Computed values

francium thallium fluoride Fr3TlF6 (P21/c)
functional: DFT-r2SCAN
volume of the conventional unit cell (20 atoms): 496.8 Å³

GeO2 (germanium oxide) (P213)
functional: DFT (LDA)
remark: doubtful
volume of the unit cell (Z = 8): 364.2 Å³